First-principles data

NiVO(OH)4·H2O (P1, #1) / r2SCAN+U+rVV10 / volume of the conventional unit cell (Z = 1) 101.2 Å³
ε-plutonium / r²SCAN (remark: not the ground state) / volume of the conventional unit cell 57.24 Å³ / number of atoms in the cell 2
thallium(III) arsenate (I-4, #82) / r²SCAN / volume of the conventional unit cell (Z = 2) 208.1 Å³
BaHOI (P63mc) / GGA-PBEsol / volume of the conventional unit cell 202.2 Å³ / number of atoms in the cell 8
InGaS2 (Pm) / PBE+D3(BJ) / volume of the conventional unit cell 189.2 Å³ / number of formula units Z 2 / volume per atom 23.66 Å³
Zr4I5Br3 (Pm) / HSEsol / volume of the conventional unit cell 361.3 Å³ / number of formula units Z 1
CuGaSSe (P3m1) / GGA-PBEsol / volume of the conventional unit cell 80.99 Å³ / number of atoms in the cell 4
K2Cu2TiTe4 (P42/mcm, #132) / r²SCAN / volume of the conventional unit cell (18 atoms) 534.4 Å³